| Compound | Space group | Functional | Result |
|---|---|---|---|
| Pb3SnSSe2Te | #25 | GGA-PBEsol | unit cell volume 227.4 Å³; number of atoms in the cell 8 |
| PdP2 | C2/c | PET-OMat-S (machine-learned potential) | unit cell volume (Z = 4) 205.7 Å³ |